We ran r2SCAN with HSE06 band edges on a N antisite on the Ga site (NGa) in GaAl$_7$N$_8$ (Cm, monoclinic) (in the growth environment that most promotes this defect) and found that its formation energy with Fermi level at valence band top (charge +2) is 5.70 eV, its formation energy with Fermi level at valence band top (charge +1) is 6.91 eV, its formation energy with Fermi level at valence band top (charge 0) is 9.21 eV, its formation energy with Fermi level at valence band top (charge -1) is 12.07 eV, its formation energy with Fermi level at valence band top (charge -3) is 19.60 eV and its formation energy with Fermi level at valence band top (charge -4) is 24.97 eV. When mobile electrons in half-Heusler YNiBi (F$\bar{4}$3m, cubic) is calculated with r2SCAN + spin-orbit coupling (remark: The undoped crystal's own electrons and holes change the coefficient by 10 μV/K or more up to 10¹⁸ per cm³ at 300 K, up to 10²⁰ at 600 K and up to 10²⁰ at 900 K, and the second set's often at heavier doping and lower temperature too. Those values, of which some even have their sign reversed, hang on the gap, and on giving electrons and holes the same relaxation time. HSE06 gives these bands a gap of 0.17 eV), the highest power factor over relaxation time (300 K) is 23 ×10¹⁰ W/(m K² s), the highest power factor over relaxation time (600 K) is 56 ×10¹⁰ W/(m K² s) and the highest power factor over relaxation time (900 K) is 94 ×10¹⁰ W/(m K² s). When K$_3$LiMn$_2$Br$_9$ (P$\bar{3}$m1, trigonal) is calculated with r2SCAN+U+rVV10, the formation energy is -1.5 eV per atom. When AlGeTe$_3$ (P$\bar{3}$1m, trigonal) is calculated with an optimally tuned hybrid with spin-orbit coupling, the calculated band gap is 1.6 eV. We ran r2SCAN+rVV10 on tetragonal tantalum dioxide (110)/orthorhombic InGaN$_2$(110) [wurtzite (10-10)] and found that its shortest distance across is 1.92 Å and its interface dipole is 0.71 eV. When a (10$\bar{1}$2)-oriented surface of 4H-germanium is calculated with DFT (r2SCAN) (remark: may be polar), the surface energy is 1.2 J/m². In the lab, Ge (Fd-3m) shows a surface energy of 1.06 J/m² ({111} implied). When a N-on-S substitution (NS) in IrSiS (P2$_1$/c, monoclinic) is calculated with r2SCAN with HSE06 band edges, the unpaired electrons (charge 0) is 1 and the unpaired electrons (charge -1) is 0.00. When In$_5$GaAs$_3$PSb$_2$ (P1, triclinic) (under biaxial strain of +1.2% in the (010) plane) is calculated with DFT (r2SCAN) (remark: without LO-TO splitting), the highest zone-center phonon frequency is 299 cm⁻¹.